DFT results

Mg2Pt4Si (P4/mmm) / DFT (r2SCAN) / total magnetic moment: 0.00 μB per formula unit
VAlF5 (Immm) / hybrid DFT (HSE06) / total magnetic moment: 3.00 μB per formula unit
CaAg3Rh4O12 (Im-3) / DFT (r2SCAN) / total magnetic moment: 0.94 μB per formula unit
Cr2TiVN4 (Cm) / DFT (PBEsol) / total magnetic moment: 0.01 μB per formula unit
spinel-like lithium cobalt oxide / r2SCAN+rVV10 / total magnetic moment: 0.00 μB per formula unit
GaAsO4 (C2221) / DFT (r2SCAN) / total magnetic moment: 0.00 μB per formula unit
ScRh3Au2 (P-3m1) / DFT (r2SCAN) / total magnetic moment: 0.00 μB per formula unit
Fe4CoPt5 (P4/mmm) / DFT (PBEsol) (remark: another spin order may be lower) / total magnetic moment: 15.12 μB per formula unit
Ca3Y2As3 (P63/mcm) / DFT (r2SCAN) / total magnetic moment: 0.00 μB per formula unit
Ba3NiTa2O9 (barium nickel tantalate) (P-3m1) / DFT (r2SCAN) (remark: other calculations of this phase find no net moment) / total magnetic moment: 2.00 μB per formula unit
BaNi2Fe2N4 (Pm) / DFT (r2SCAN) / total magnetic moment: 0.58 μB per formula unit
Fe6GeSi (P4/mmm) / OFR2 / total magnetic moment: 10.29 μB per formula unit
W3VS8 (P-6m2) / rev-vdW-DF2 (remark: another spin order may be lower) / total magnetic moment: 0.68 μB per formula unit
AuSb (P63/mmc) / r2SCAN+rVV10 / total magnetic moment: 0.00 μB per formula unit
CaAg2Sn2Cl8 (Pnn2) / r2SCAN+rVV10 / total magnetic moment: 0.00 μB per formula unit
Sr8O7 (P4/mmm) / r2SCAN+rVV10 / total magnetic moment: 0.00 μB per formula unit